{"compound": "Li4ZnP2", "space_group": "I212121", "method": "r²SCAN+rVV10, quasi-harmonic to first order", "thermal pressure coefficient αK_T at 300 K calculated with r²SCAN [MPa/K]": 3.51, "average Grüneisen parameter at 300 K (r2SCAN)": 1.43, "αV/3 at 300 K (r2SCAN) [ppm/°C]": 23.9}